Simulation summary

| Formula | Space group | Method | Volume of the unit cell [Å³] | Number of formula units Z | Volume per atom [Å³] |
|---|---|---|---|---|---|
| CuO2F | C222_1 | SevenNet-0 (machine-learned potential) | 191.7 | 4 | 11.98 |